Computed values

Within WC, Mo3Pb (space group Pm-3n) is found to have a cell volume V (8 atoms) of 134.9 Å³.

cubic Nb2RuCu (space group No. 225) was studied in DFT-r2SCAN, where its cell volume V equals 248.2 Å³, its number of formula units Z equals 4 and its volume per atom equals 15.51 Å³.

Within DFT-HSE06, Rh8Li3ZnGe4 (space group I4/mmm) is found to have a cell volume V (Z = 2) of 415.8 Å³.

cubic CaY2O4 (space group No. 227) was studied in MACE-MPA-0 (machine-learned potential), where its cell volume V (56 atoms) equals 909.0 Å³.

Within DFT-r2SCAN, tetragonal Ti2CoGa2 (space group No. 141) is found to have a cell volume V of 301.4 Å³, a number of formula units Z of 4 and a volume per atom of 15.07 Å³.

monoclinic Li2LaSbTe3S (space group No. 6) was studied in DFT-HSE06, where its cell volume V (8 atoms) equals 226.6 Å³.

hexagonal HfNb3 (space group No. 187) was studied in DFT-PBEsol, where its cell volume V (4 atoms) equals 74.95 Å³.

Within DFT-PBE, HgMg2STe2 (space group P3m1) is found to have a cell volume V (6 atoms) of 186.9 Å³.

Within DFT-PBEsol, orthorhombic CaRhIn2 (space group No. 63) is found to have a cell volume V (16 atoms) of 347.2 Å³ and a volume per atom of 21.70 Å³.

Within r2SCAN+rVV10, orthorhombic Ag2PdS2 (space group No. 36) is found to have a cell volume V of 361.8 Å³, a number of atoms in the cell of 20 and a volume per atom of 18.09 Å³.

CaF2-type NiSi2 was studied in DFT-PBE, where its cell volume V equals 162.1 Å³ and its number of atoms in the cell equals 12.

trigonal SrSnSO6 (space group No. 149) was studied in DFT-PBEsol, where its cell volume V (9 atoms) equals 114.9 Å³.